DFT results

PdAuSb4 (space group P21/c) by r²SCAN → elastic modulus c46 -1.7 GPa
C12H12N4O3 (space group P-1, No. 2) by r2SCAN+rVV10 → elastic modulus c24 -4.2 GPa, elastic modulus c25 1.6 GPa, elastic modulus c26 -8.2 GPa, elastic modulus c34 -2.5 GPa, elastic modulus c35 7.8 GPa, elastic modulus c36 -2.0 GPa
Cs2S2 (space group Immm, No. 71) by r2SCAN+rVV10 → elastic modulus c11 17.0 GPa, elastic modulus c12 11.1 GPa, elastic modulus c13 8.8 GPa, elastic modulus c22 25.1 GPa, elastic modulus c23 17.3 GPa, elastic modulus c33 22.7 GPa
BaCu2P2S6 (space group P-1, No. 2) by r²SCAN → elastic modulus c24 -3.9 GPa, elastic modulus c25 -4.4 GPa, elastic modulus c26 4.5 GPa, elastic modulus c34 -6.9 GPa, elastic modulus c35 1.5 GPa, elastic modulus c36 -5.3 GPa
BiTa7O19 (space group P-6c2, No. 188) by r²SCAN → elastic modulus c11 255 GPa, elastic modulus c12 251 GPa, elastic modulus c13 101 GPa, elastic modulus c33 392 GPa, elastic modulus c44 76.5 GPa
Ca2Ni2O5 (space group Pbam, No. 55) by r2SCAN+U → elastic modulus c44 58.3 GPa, elastic modulus c55 75.2 GPa, elastic modulus c66 81.3 GPa
Sc2Te3 (space group P-1, No. 2) by r2SCAN+rVV10 → elastic modulus c44 30.6 GPa, elastic modulus c55 30.2 GPa, elastic modulus c66 29.1 GPa, elastic modulus c14 -0.5 GPa, elastic modulus c15 1.6 GPa, elastic modulus c16 0.5 GPa
LaAu2GaAl (space group P4/nmm, No. 129) by r²SCAN → elastic modulus c11 156 GPa, elastic modulus c12 54.5 GPa, elastic modulus c13 86.6 GPa, elastic modulus c33 141 GPa, elastic modulus c44 42.3 GPa, elastic modulus c66 27.8 GPa
YScO3 (space group R-3, No. 148) by r²SCAN → elastic modulus c11 292 GPa, elastic modulus c12 145 GPa, elastic modulus c13 104 GPa, elastic modulus c33 223 GPa, elastic modulus c44 75.5 GPa, elastic modulus c14 9.0 GPa
C10H14LiN5O3 (space group P-1) by r2SCAN+rVV10 → elastic modulus c11 16.7 GPa, elastic modulus c12 4.7 GPa, elastic modulus c13 5.8 GPa, elastic modulus c22 19.8 GPa, elastic modulus c23 5.5 GPa, elastic modulus c33 10.0 GPa
Zr7N8 (space group P-1, No. 2) by r²SCAN → elastic modulus c24 8.1 GPa, elastic modulus c25 13.0 GPa, elastic modulus c26 21.5 GPa, elastic modulus c34 -17.8 GPa, elastic modulus c35 9.3 GPa, elastic modulus c36 -15.1 GPa
CdP4O11 (space group P-1) by r²SCAN → elastic modulus c11 70.0 GPa, elastic modulus c12 7.1 GPa, elastic modulus c13 11.0 GPa, elastic modulus c22 72.3 GPa, elastic modulus c23 14.7 GPa, elastic modulus c33 59.7 GPa